DFT results

Q: What does HSE give for As in place of Ge at the interface of NiGe(001) on Ge(001) (1.03×10¹⁴ per cm²) (remark: the contact is strongly strained; the reference site may not be converged; an idealized interface; the same calculation in r2SCAN failed its lab check)?
A: The segregation energy from bulk Ge is -1.05 eV, the interfacial segregation energy relative to bulk NiGe is -0.60 eV and the impurity energy in bulk NiGe relative to bulk germanium is -0.45 eV.

Task: estimate the r²SCAN result for the fluorine interstitial defect at the interface formed by Si0.5Ge0.5 on the (111) face of silicon (0.65×10¹⁴/cm²) (remark: the alloy is an ordered stand-in).
Answer: segregation energy from bulk Si -0.04 eV and interfacial segregation energy relative to bulk Si0.5Ge0.5 0.11 eV